First-principles data

compound; space group; functional; remark; enthalpy of formation [eV per atom]
Mg₂Zn₄S₅Te; P3, No. 143; r2SCAN; -; -1.12
Ni₂FeGa; P4/mmm, No. 123; r2SCAN; -; -0.21
CaPdAl₁₁; C2/m, No. 12; r2SCAN; -; -0.20
Heusler NbRu₂Ga; -; r2SCAN-L; -; -0.53
Rb3PaNp2Te6; C2/m; r2SCAN+rVV10; -; -1.33
Fr₂NaNiF₆; I4/mmm, No. 139; r2SCAN+U; -; -2.58
Tl2Ga4Te9; P4/m; r2SCAN; -; -0.36
ThCuNO; P4/nmm; LAK; doubtful: it includes the strain energy of another functional's geometry; -1.76
Mo3Si4C7; R3m; HSE06; -; 0.18
CsSb(PO₄)₂; R3̄, No. 148; r2SCAN; -; -2.19
La₂MnN₂; I4/mmm, No. 139; r2SCAN; -; -1.26
Ag₃Br₂Cl; P3m1, No. 156; r2SCAN+rVV10; -; -0.43